Computed values

According to PBE, Ge1 Ni1 Pt1 Si1 (space group Pmc2$_1$) has a unit-cell volume of 116.7 Å³, a number of formula units Z of 2 and a volume per atom of 14.59 Å³.

According to MACE-MPA-0 (machine-learned potential), beta-CsCl has a unit-cell volume of 349.7 Å³ and a number of atoms in the cell of 8.

At the PBE+U level, Cr3 O9 Pb1 Sn1 (space group Cc) shows a unit-cell volume (56 atoms) of 834.4 Å³.

At the LDA level, Cu3Au-type Pt$_3$In shows a unit-cell volume (Z = 1) of 62.56 Å³.

At the PBEsol level, YRh5 (space group P6/mmm) shows a unit-cell volume (Z = 1) of 97.95 Å³.

According to PET-OMAD-S (machine-learned potential), N4 Si2 Zr1 (space group Pm) has a unit-cell volume (Z = 2) of 169.5 Å³.

According to revPBE, GaAl3N4 (space group P-43m) has a unit-cell volume (8 atoms) of 88.85 Å³.

According to r2SCAN+rVV10, Ca1 Cl4 In1 Rb1 (space group I4mm) has a unit-cell volume (14 atoms) of 446.9 Å³.

At the r2SCAN+rVV10 level, Bi1 Ho1 Se3 (space group R3m) shows a unit-cell volume (hexagonal axes) of 423.4 Å³ and a number of atoms in the cell of 15.

According to r2SCAN+rVV10, Nb2 Pt1 S6 (space group C2/m) has a unit-cell volume (Z = 2) of 349.9 Å³.

According to SevenNet-l3i5 (machine-learned potential), B1 MgSe has a unit-cell volume (Z = 4) of 167.1 Å³.

At the r2SCAN+U+rVV10 level, Bi1 Te3 Tm1 (space group R$\bar{3}$m) shows a unit-cell volume (hexagonal axes, Z = 6) of 1030 Å³.

At the r2SCAN level, Hf2 O6 Te1 (space group P2$_1$) shows a unit-cell volume of 237.1 Å³ and a number of atoms in the cell of 18.

At the PET-MAD-S 1.6 (machine-learned potential) level, F6 Rb2 Tl1 W1 (space group Fm$\bar{3}$m) shows a unit-cell volume of 800.5 Å³ and a number of atoms in the cell of 40.

According to r2SCAN, Au1 Ca4 Rh1 (space group P4/mmm) has a unit-cell volume (6 atoms) of 172.7 Å³.

At the r2SCAN level, ordered Hf$_2$Sn$_{0.5}$Si$_{0.5}$C (space group P$\bar{6}$m2) shows a unit-cell volume of 131.0 Å³ and a number of atoms in the cell of 8.